Y2LuScO6 (R3) | GGA-PBEsol | unit-cell volume (hexagonal axes, Z = 3): 431.6 Å³ | volume per atom: 14.39 Å³
TiCl2F (Immm) | r²SCAN+U+rVV10 | cell volume (8 atoms): 162.1 Å³
MoCrMnAl (F-43m) | LDA | unit-cell volume: 198.7 Å³ | number of formula units Z: 4
double perovskite barium magnesium tungstate (Fm-3m) | SevenNet-l3i5 (machine-learned potential) | cell volume V (40 atoms): 558.0 Å³
Y2Co12Ge7 (P-6) | GGA-PBE | unit cell volume: 283.9 Å³ | number of atoms in the cell: 21
Mn2FeSn (F-43m) | HSE | volume of the unit cell (16 atoms): 272.5 Å³
CaPbTi2O6 (P4/mmm) | GGA-PBE | unit cell volume (10 atoms): 120.9 Å³
Pt2Ni (I41/amd) | r²SCAN | unit cell volume (Z = 8): 334.8 Å³
ZnTiO3 (P-1) | rigid-ion Morse (force field) | conventional cell volume (Z = 2): 140.8 Å³
Ra2HgO2I2 (C2/m) | r²SCAN+rVV10 | unit cell volume (14 atoms): 427.3 Å³
MgGaAlTe4 (I-4) | r²SCAN+rVV10 | unit cell volume: 448.1 Å³ | number of formula units Z: 2
Cu6Sn (R-3m) | r²SCAN+SOC | unit-cell volume (hexagonal axes): 272.3 Å³ | number of formula units Z: 3 | volume per atom: 12.97 Å³
Cs2KUF8 (I-4m2) | r²SCAN+U | unit-cell volume: 494.2 Å³ | number of atoms in the cell: 24
K3Ta2SbO9 (P-3m1) | r²SCAN+D3(BJ)-ATM | unit cell volume: 188.0 Å³ | number of formula units Z: 1
Ge3Pb3C2 (R3m) | LDA | volume of the conventional unit cell (hexagonal axes): 480.0 Å³ | number of atoms in the cell: 24
BaLuInO4 (Pnma) | r²SCAN | volume of the unit cell (Z = 4): 407.1 Å³